DFT results

At3 Sc1 (C2/m, monoclinic) was studied in r2SCAN+rVV10, where its ionisation energy I of the free-standing layer equals 5.87 eV, its depth of the monolayer conduction band minimum below the vacuum level equals 3.81 eV, its single-layer thickness (outermost atoms, center to center) equals 3.48 Å, its bulk layer spacing d equals 7.04 Å and its shortest interlayer contact distance d_min equals 4.30 Å. Within r2SCAN+rVV10, H2 Se2 Te1 Th2 (R-3m, rhombohedral) is found to have an ionisation energy I of the free-standing layer of 7.03 eV, a depth of the monolayer conduction band minimum below the vacuum level of 4.37 eV, a single-layer thickness (outermost atoms, center to center) of 7.94 Å, a relaxation strain of the exfoliated layer of 0.0 %, a bulk layer spacing d of 11.06 Å and a shortest interlayer contact distance d_min of 3.92 Å.